First-principles data

TiVIn2 [P4/mmm] by DFT-r2SCAN => In 5p orbital occupancy per atom 2.4, indium 5p band centre (filled states only, Fermi level at zero) -3.30 eV
orthorhombic BiSn2Te3 [Immm] by r2SCAN+rVV10 => Sn 5p orbital occupancy per atom 2.0, Te 5s orbital occupancy per atom 1.8, tellurium 5s band centre (filled states only, Fermi level at zero) -11.88 eV, Te 5p orbital occupancy per atom 4.3, tellurium 5p band centre (filled states only, Fermi level at zero) -3.46 eV
orthorhombic Sc6Ni5Cu [Cmmm] by DFT-r2SCAN => Sc 3d orbital occupancy per atom 2.0, scandium 3d band centre (filled states only, Fermi level at zero) -2.16 eV, Ni 3d orbital occupancy per atom 8.9, nickel 3d band centre (filled states only, Fermi level at zero) -2.09 eV, Cu 3d orbital occupancy per atom 9.7, copper 3d band centre (filled states only, Fermi level at zero) -3.51 eV
monoclinic Mn2TiF8 [C2/m] by r2SCAN+U => Mn 3d orbital occupancy per atom 5.1, occupied Mn 3d band center relative to the valence band maximum -1.56 eV, Ti 3d orbital occupancy per atom 1.7, occupied Ti 3d band center relative to the valence band maximum -5.56 eV, F 2p orbital occupancy per atom 5.6, occupied F 2p band center relative to the valence band maximum -4.17 eV
AcCo2O6 [C2/m] by r2SCAN+U => O 2p orbital occupancy per atom 4.7, occupied O 2p band center relative to the valence band maximum -2.61 eV
trigonal V10Ge6N [P-31m] by DFT-r2SCAN => N 2p orbital occupancy per atom 4.1, nitrogen 2p band centre (filled states only, Fermi level at zero) -5.89 eV
HfPdAg [Cmcm] by DFT-r2SCAN => Hf 5d orbital occupancy per atom 3.0, hafnium 5d band centre (filled states only, Fermi level at zero) -2.71 eV, Pd 4d orbital occupancy per atom 9.2, palladium 4d band centre (filled states only, Fermi level at zero) -3.61 eV, Ag 4d orbital occupancy per atom 9.7, silver 4d band centre (filled states only, Fermi level at zero) -5.58 eV
Y2FeRh2Ir2B4 [Fmmm] by DFT-r2SCAN => Ir 5d orbital occupancy per atom 7.8, iridium 5d band centre (filled states only, Fermi level at zero) -3.66 eV, B 2p orbital occupancy per atom 2.5, boron 2p band centre (filled states only, Fermi level at zero) -4.23 eV
orthorhombic CsLu2F7 [Cmmm] by DFT-r2SCAN => F 2p orbital occupancy per atom 5.6, occupied F 2p band center relative to the valence band maximum -2.04 eV
HfZr2TiO [P4/mmm] by DFT-r2SCAN => O 2p orbital occupancy per atom 4.9, oxygen 2p band centre (filled states only, Fermi level at zero) -7.08 eV
Pd8GaGe2 [C2/m] by DFT-r2SCAN => Pd 4d orbital occupancy per atom 9.3, palladium 4d band centre (filled states only, Fermi level at zero) -2.92 eV, Ga 4s orbital occupancy per atom 1.2, gallium 4s band centre (filled states only, Fermi level at zero) -7.04 eV, Ga 4p orbital occupancy per atom 2.1, gallium 4p band centre (filled states only, Fermi level at zero) -3.45 eV
monoclinic V2CoIrSi2 [Pm] by DFT-r2SCAN => V 3d orbital occupancy per atom 3.9, occupied V 3d band center relative to the valence band maximum -1.79 eV, Co 3d orbital occupancy per atom 7.9, occupied Co 3d band center relative to the valence band maximum -2.13 eV, Ir 5d orbital occupancy per atom 8.0, occupied Ir 5d band center relative to the valence band maximum -3.65 eV
C5H8O3S [P-1] by r2SCAN+rVV10 => C 2p orbital occupancy per atom 2.9, occupied C 2p band center relative to the valence band maximum -4.87 eV, H 1s orbital occupancy per atom 0.7, occupied H 1s band center relative to the valence band maximum -5.01 eV, O 2p orbital occupancy per atom 4.7, occupied O 2p band center relative to the valence band maximum -3.32 eV
monoclinic Re4Si7 [Cm] by DFT-r2SCAN => Re 5d orbital occupancy per atom 6.3, rhenium 5d band centre (filled states only, Fermi level at zero) -3.51 eV, Si 3p orbital occupancy per atom 2.7, silicon 3p band centre (filled states only, Fermi level at zero) -5.09 eV
tetragonal BaCuZnSn2 [I-4m2] by DFT-r2SCAN => Ba 5p orbital occupancy per atom 6.0, barium 5p band centre (filled states only, Fermi level at zero) -13.63 eV, Cu 3d orbital occupancy per atom 9.8, copper 3d band centre (filled states only, Fermi level at zero) -2.87 eV, Zn 3d orbital occupancy per atom 10, zinc 3d band centre (filled states only, Fermi level at zero) -7.63 eV
blödite-type Na2Co(SO4)2·4H2O by r2SCAN+U => Co 3d orbital occupancy per atom 7.2, occupied Co 3d band center relative to the valence band maximum -1.95 eV, H 1s orbital occupancy per atom 0.4, occupied H 1s band center relative to the valence band maximum -7.49 eV, S 3p orbital occupancy per atom 1.2, occupied S 3p band center relative to the valence band maximum -6.34 eV
Ba2Au3Sn [Imm2] by DFT-r2SCAN => Sn 5p orbital occupancy per atom 3.5, tin 5p band centre (filled states only, Fermi level at zero) -2.08 eV
orthorhombic Hf2Co3Si4 [Cmce] by DFT-r2SCAN => Hf 5d orbital occupancy per atom 3.3, hafnium 5d band centre (filled states only, Fermi level at zero) -3.13 eV, Co 3d orbital occupancy per atom 8.0, cobalt 3d band centre (filled states only, Fermi level at zero) -2.10 eV, Si 3p orbital occupancy per atom 2.9, silicon 3p band centre (filled states only, Fermi level at zero) -4.39 eV
CsSi2BO6 [I41/acd] by DFT-r2SCAN => O 2p orbital occupancy per atom 5.1, occupied O 2p band center relative to the valence band maximum -2.95 eV
monoclinic Ba4SiI3 [P2/c] by r2SCAN+rVV10 => Ba 5p orbital occupancy per atom 6.0, barium 5p band centre (filled states only, Fermi level at zero) -14.73 eV, Si 3p orbital occupancy per atom 4.4, silicon 3p band centre (filled states only, Fermi level at zero) -1.11 eV, I 5p orbital occupancy per atom 5.7, iodine 5p band centre (filled states only, Fermi level at zero) -5.45 eV
monoclinic Ni8AlGe2 [C2/m] by DFT-r2SCAN => Ge 4p orbital occupancy per atom 3.1, germanium 4p band centre (filled states only, Fermi level at zero) -4.76 eV
cubic NaAg2 [Fd-3m] by DFT-r2SCAN => Ag 4d orbital occupancy per atom 9.9, silver 4d band centre (filled states only, Fermi level at zero) -4.80 eV
tetragonal HfAuAl2 [P4/mmm] by DFT-r2SCAN => Hf 5d orbital occupancy per atom 3.5, hafnium 5d band centre (filled states only, Fermi level at zero) -2.56 eV, Au 5d orbital occupancy per atom 9.5, gold 5d band centre (filled states only, Fermi level at zero) -5.62 eV, Al 3p orbital occupancy per atom 2.2, aluminum 3p band centre (filled states only, Fermi level at zero) -3.84 eV
monoclinic Y3Ag4Al2 [C2/m] by DFT-r2SCAN => Y 4d orbital occupancy per atom 2.0, yttrium 4d band centre (filled states only, Fermi level at zero) -2.06 eV, Ag 4d orbital occupancy per atom 9.7, silver 4d band centre (filled states only, Fermi level at zero) -5.25 eV, Al 3p orbital occupancy per atom 2.7, aluminum 3p band centre (filled states only, Fermi level at zero) -2.13 eV